Simulation summary

crystal; space group; system; functional; result
FeIr3; No. 221; -; r²SCAN; volume 13.8 Å³/atom
ZnTa2O6; No. 12; CB electrons; HSE06 + SOC; "Seebeck coefficient at 600 K (doping 1e+18 per cm³) -817 μV/K; Seebeck coefficient at 600 K (doping 1e+19 per cm³) -618 μV/K; Seebeck coefficient at 600 K (doping 1e+20 per cm³) -420 μV/K; Seebeck coefficient at 600 K (doping 1e+21 per cm³) -226 μV/K"
Na2Ca3PuS6; No. 12; -; r²SCAN; "effective density of valence states at 300 K 2e+19 per cm³; distance to the next valence band of its spin 0.28 eV; distance to the valence top of the other spin 0.51 eV"
Ho8Bi3O8Te; No. 123; -; r²SCAN; "density 9.38 g/cm³; energy above competing phases 1 meV/atom; states at Fermi level 0.09 per eV per atom"
lithium niobite (LiNbO2); -; -; HSE06; calculated least direct gap 2.41 eV
Sc3Au4Ga4; No. 71; -; r²SCAN; "nearest neighbours (Ga–Ga) 2.48 Å; nearest neighbours (Au–Ga) 2.53 Å; nearest neighbours (Sc–Au) 2.94 Å"
ThReB4; No. 65; -; HSE06 + SOC; "undoped conductivity over relaxation time (300 K) 180 ×10¹⁸ per Ω m s; undoped conductivity over relaxation time (600 K) 180 ×10¹⁸ per Ω m s; undoped conductivity over relaxation time (900 K) 180 ×10¹⁸ per Ω m s"
Cs2K4Be2O5; No. 12; -; r²SCAN; "field gradient Vzz (Cs) 14.7 ×10²¹ V/m²; field gradient's asymmetry (Cs) 0.84; quadrupole coupling size (Cs) 1.22 MHz; highest NQR line (Cs) 0.242 MHz; field gradient Vzz (Be) 1.21 ×10²¹ V/m²; field gradient's asymmetry (Be) 0.23"